First-principles data

When Ba4ZnIr2O10 (Cmc21) is calculated with DFT (r2SCAN), the calculated band gap is 0.2 eV.
When EuSc2Te4 (P2/m) is calculated with r²SCAN+rVV10, the principal component of the electric field gradient at the europium site is -4.26 ×10²¹ V/m², the (Vxx − Vyy)/Vzz at the Eu site is 0.48, the Eu quadrupolar coupling magnitude is 93.1 MHz and the highest-frequency Eu NQR line is 26.8 MHz.